Computed values

Cu3Au-type HfIr3(110)/hexagonal CaP(10-10); r²SCAN+rVV10; minimum distance across the interface d_min: 2.30 Å; interfacial dipole energy: 1.86 eV
TlGeI3 (Pnma); r²SCAN+rVV10; average on-site force constant of Tl: 16 N/m; average on-site force constant of Ge: 49 N/m; average on-site force constant of I: 41 N/m
Bi2S3 (R-3c), +1.6% uniaxial strain along [0001], other dimensions held; PBEsol; lowest optical-branch frequency at the BZ center (negative for an imaginary mode): 43.53 1/cm
Sn6RhLa2 (Amm2); r2SCAN; absorptive part of the interband relative permittivity at 0.5 eV: 57; absorptive part of the interband relative permittivity at 0.75 eV: 46; absorptive part of the interband relative permittivity at 1 eV: 32; absorptive part of the interband relative permittivity at 1.25 eV: 23; absorptive part of the interband relative permittivity at 1.5 eV: 18; absorptive part of the interband relative permittivity at 2 eV: 19
ZnMg5O6 (C2/m); r2SCAN; Mg root mean square displacement (1D RMSD) at 298 K: 0.064 Å; Zn root mean square displacement (1D RMSD) at 298 K: 0.067 Å; O root mean square displacement (1D RMSD) at 298 K: 0.064 Å
HgCaO2 (P63/mmc); PET-OMAD-S (machine-learned potential) (remark: without LO-TO splitting); highest Γ-point phonon frequency: 743 1/cm
CuCN2 (Cmcm), sheet, 1 layer; r²SCAN+D3(BJ); cleavage energy E_cl: 0.58 J/m2
CaZnAsCl (R-3m), sheet, 2 layers; HSE06+D3; surface electron affinity: 3.47 eV
SnZn2Ti(111) slab (P4/mmm); r2SCAN; surface energy per unit area: 1.01 J/m2
Fe3MnP2 (Pmc21); r2SCAN; magnetization: 1.22 T; electron spin polarisation at ε_F: -73 %
CuMgP(11-20) slab (P63mc), 7.9 Å film; vdW-DF2; surface electron affinity: 3.78 eV
ScTb3BaLi2Te6 (R3m); r2SCAN; formation energy: -1.48 eV/atom
Mn2FeAl (Pmm2); r2SCAN; formation energy: -0.14 eV/atom
WSe5 (P-1); r²SCAN+rVV10; density: 5.98 g/cc; energy above the convex hull of competing phases: 34 meV/atom; cohesive energy (E_coh): 3.92 eV/atom
TlKGeSeS2 (P-1); HSE06; computed VBM–CBM gap: 2.35 eV
AlWZr (Imma); r2SCAN; incompressibility: 167 GPa
InCuAg2 (F-43m); HSEsol; DOS near E_F (about ±0.2 eV): 0.224 states/eV per atom; Fermi-surface average of v_F: 15.63 10⁵ m/s
Al3GaSb4 (P-43m), gallium vacancy, in the growth that favours it most; r²SCAN+rVV10 with HSE06 band edges (remark: further charges may be stable); defect formation energy E^f for a mid-gap Fermi level: 2.45 eV
a-TiO (atomic ratio Ti:O = 33.3:66.7), titanium-site thallium, mean over sites; HSE06 (remark: this method missed its lab check; a learned potential made the glass; only 1 of 6 sites gave a value); vertical trap level above the valence band edge for q = -1 → 0: 0.16 eV; vertical (Franck–Condon) -1 → 0 transition level below the CBM: 4.03 eV
U2SnN2 (I4/mmm); r2SCAN; density of states at the Fermi level: 0.90 per eV per atom
C2H6NiO6 (P21/c); HSE06; maximum absolute local magnetic moment on Ni (atomic-sphere integration): 1.74 μ_B
Al6ZrSc (Fm-3m); r2SCAN; shear modulus: 76 GPa; modulus of elasticity: 182 GPa
La2MgSi2 (P4/mbm); r2SCAN; formation energy: -0.72 eV/atom
SnAgGe2Se4 (Fmm2); r2SCAN; 450 nm reflectance: 54 %; 550 nm reflectance: 50 %; 633 nm reflectance: 50 %; 650 nm reflectance: 50 %
hexagonal CrSi2(10-10)/orthorhombic In4Te3(010); r²SCAN+rVV10; minimum distance across the interface d_min: 2.58 Å
Ga3Zn4Ba2Si (P-4m2); r2SCAN; Ba-site V_zz: 3.16 ×10²¹ V/m²; barium electric field gradient (EFG) asymmetry parameter: 0.78; magnitude of e²qQ/h at the Ba site: 18.0 MHz; highest Ba NQR frequency: 9.88 MHz; Si-site V_zz: -3.62 ×10²¹ V/m²; silicon electric field gradient (EFG) asymmetry parameter: 0.00
ErSeI (Pmmn); r²SCAN+rVV10; dω_max/dP: 3.1 cm-1/GPa; mode Grüneisen parameter of the highest-frequency phonon: 0.23; minimum of −∂ln ω_i/∂ln V over modes with ω_i ≥ 50 cm-1: 0.0; elastic bulk modulus: 15 GPa
Gd5Si4 (Pnma); r2SCAN; density of states at the Fermi level: 0.35 per eV per atom
Zr3C2 (C2/m); optB86b-vdW; DOS near E_F (about ±0.2 eV): 0.398 states/eV per atom
CaAg4Al8 (I4/mmm); r2SCAN; Fermi-level DOS projected onto Ca 3d orbitals (per eV per Ca atom): 0.30; Fermi-level DOS projected onto Ag 4d orbitals (per eV per Ag atom): 0.055; Fermi-level DOS projected onto Al 3p orbitals (per eV per Al atom): 0.20
GdNHBr (P63mc); r²SCAN+rVV10; magnitude of e²qQ/h at the N site: 2.09 MHz; highest N NQR frequency: 1.57 MHz; H-site V_zz: 3.62 ×10²¹ V/m²; hydrogen electric field gradient (EFG) asymmetry parameter: 0.00; magnitude of e²qQ/h at the H site: 0.250 MHz; highest H NQR frequency: 0.188 MHz
AlN, complex formed by nitrogen-site carbon and nitrogen-site carbon; HSE06 (remark: C_N–C_N(+4) may not be converged); μ_spin(q = +4): 0 μ_B